Calculated properties

[HSE06] C8H7N3O3S in P-1: computed energy band gap = 3.0 eV
[r2SCAN] MgCN2 in P63/mmc, (10-10) surface, ending in CN2 over 2 Mg, from the bulk band edges: surface electron affinity χ = 2.3 eV
[r2SCAN+U] In3VF6 in Pnnm: V local moment = 1.53 Bohr magnetons
[HSE06] delafossite CuYO2 in R-3m, +2% axial strain along [11-20] at fixed cross-section: computed energy band gap = 3.9 eV [experiment: unstrained CuYO2 (phase not stated): optical gap = 3.5 eV]
[PBEsol+DMFT] 1T-VSe2, +1.6% (0001) biaxial strain, out-of-plane dimension fixed: largest long-lived d-shell local moment in the paramagnetic state = 0.702 Bohr magnetons, largest unscreened (instantaneous) d-shell local moment = 1.944 Bohr magnetons, mass enhancement factor = 1.687
[r2SCAN+rVV10] NaN3H8 in C2221: distance to the convex hull = 1 meV/atom, cohesive energy Ec = 3.24 eV atom⁻¹, density = 1.30 g/cc
[r2SCAN] ordered Ba0.5Sr0.5PtGa2 in Amm2: K0 = 64 GPa
[r2SCAN+U and HSE06] V2Co2O7 in P21/c: electronic dielectric constant = 4.48, ionic part of the relative permittivity = 4.83, real part of the refractive index = 2.12, linear birefringence = 0.129, below-bandgap Fresnel reflectance = 0.128, electronic polarizability = 16.5 Å³ per formula unit